Compound	Symmetry	Method	Result	observed
AlB2-type ZrB2	P6/mmm	PBEsol	min. optical phonon freq. at Γ (imag. as negative) 461.1 cm-1; e-ph resistivity at 300 K (I ∥ ab) 4.497 uOhm cm; phonon contribution to the c-axis resistivity at 300 K 5.615 uOhm cm; electron-phonon interaction constant lambda 0.114; electron mean free path at 300 K 50.46 nm	resistivity 9.2 μΩ cm (298 K), resistivity 9.2 μΩ cm (hexagonal)
La2AlI2	P-3m1	r2SCAN	mean atomic volume 39.1 Å³/atom	-